Simulation summary

| crystal | space group | functional | result |
|---|---|---|---|
| orthorhombic Al2AsSb | Pmn21, orthorhombic | PBEsol | cell volume (8 atoms) 207.5 Å³ |
| tetragonal F4PbPd | I4/mcm, tetragonal | HSE06 | cell volume (24 atoms) 382.3 Å³ |